Calculated properties

Mn₄AlC in I422 by r2SCAN meta-GGA → unit cell volume 118.5 Å³, number of formula units Z 2
Ba2MnPt2 in P-3m1 by r2SCAN+rVV10 → unit cell volume (Z = 1) 162.1 Å³